First-principles data

According to DFT (r2SCAN), Ca2NiN2 (space group I4/mmm) has a cell volume V of 152.8 Å³ and a number of atoms in the cell of 10.
According to DFT (r2SCAN), Ag3 Mg2 Y1 (space group P4/mmm, No. 123) has a cell volume V (Z = 1) of 119.6 Å³ and a volume per atom of 19.94 Å³.